Simulation summary

MgGeAs₂(100) [I4̄2d]/AlInN₂(100) [Pmc2₁] [wurtzite (11-20)] was studied in r2SCAN+rVV10, where its W_sep equals 1.61 J/m^2, its shortest distance across the interface equals 1.93 Å and its interface dipole potential equals 1.46 eV.
KMgH₃(110) [Pm3̄m]/ZnSe(110) [F4̄3m] was studied in r2SCAN+rVV10, where its W_sep equals 0.972 J/m^2, its shortest distance across the interface equals 1.70 Å and its interface dipole potential equals -1.60 eV.
Within r2SCAN+rVV10, TiAl(101) on top of HfC(001) is found to have a W_sep of 2.57 J/m^2, a work of adhesion (limited to the metal's work of cohesion) of 2.57 J/m^2, a contact angle (CA) of 75 ° and a vertical distance across the interface of 1.79 Å.
Within r2SCAN+rVV10, PbS(100) [Fm3̄m]/K₂PtCl₆(100) [Fm3̄m] is found to have a W_sep of 0.20 J/m^2, a shortest distance across the interface of 3.29 Å and an interface dipole potential of 0.21 eV.
Within r2SCAN+rVV10, Bi₂Se₃(0001) [R3̄m]/RbLuS₂(0001) [R3̄m] is found to have a W_sep of 0.32 J/m^2, a shortest distance across the interface of 3.62 Å and an interface dipole potential of 2.76 eV.
Within r2SCAN+rVV10, F-43m GaN(110) on P63/mmc InGaO3(10-12) is found to have a W_sep of 2.36 J/m^2, a shortest distance across the interface of 1.86 Å and an interface dipole potential of -1.12 eV.
Fm-3m RbF(100) on Fm-3m BaS(100) was studied in r2SCAN+rVV10, where its W_sep equals 0.331 J/m^2, its shortest distance across the interface equals 2.78 Å and its interface dipole potential equals -1.54 eV.
Within r2SCAN+rVV10, Aea2 Si2CN4(100) on I-42d AgInSe2(110) is found to have a W_sep of 0.80 J/m^2, a shortest distance across the interface of 1.89 Å and an interface dipole potential of 0.72 eV.